Y3Au2/AlAs(001) metal-semiconductor junction
functional: r2SCAN with HSE06 band edges
remark: this method failed its lab check
electron barrier: 0.24 eV
hole barrier: 1.75 eV

substitutional Ni on the Ti site at the Ti3SiC2(0001)/4H-SiC(0001) interface, 3.05×10¹⁴/cm²
functional: DFT-r2SCAN
remark: the cell has a built-in field; an idealized interface; this method failed its lab check on Si and Ge
electron barrier: 0.95 eV
hole barrier: 1.65 eV

monoclinic TaSb2(20-1) deposited on cubic Gd2O3(110)
functional: r2SCAN+rVV10 with HSE06 band edges
remark: this method failed a lab check: a barrier's change between two metals on one substrate; 4f levels left out
electron barrier: 2.42 eV
hole barrier: 2.97 eV

tetragonal TaP(001) deposited on cubic CdTe(100)
functional: r2SCAN+rVV10 with HSE06 band edges
remark: this method failed a lab check: a barrier's change between two metals on one substrate
electron barrier: 0.01 eV
hole barrier: 1.29 eV